DFT results

r²SCAN run on VCo6Si (space group P4/mmm, #123) finished: unit cell volume (Z = 1) = 86.88 Å³, volume per atom = 10.86 Å³
PBEsol run on BaAg2 (space group Cmmm, #65) finished: unit cell volume = 169.3 Å³, number of formula units Z = 2
optB86b-vdW run on WMoSe3Te (space group P3m1) finished: unit cell volume = 259.9 Å³, number of formula units Z = 2, volume per atom = 21.66 Å³
PBEsol run on Ru (space group Fm-3m) finished: unit cell volume (4 atoms) = 53.42 Å³
PBEsol run on AgInSeTe (space group Cc) finished: unit cell volume = 480.8 Å³, number of atoms in the cell = 16
r²SCAN run on WMoCo2B2 (space group Pmn21, #31) finished: unit cell volume (12 atoms) = 120.8 Å³
r2SCAN+SOC run on SrPdCd (space group P-6m2) finished: unit cell volume = 79.33 Å³, number of atoms in the cell = 3
PBEsol run on ZrFe2Si2 (space group I4/mmm, #139) finished: unit cell volume (Z = 2) = 134.0 Å³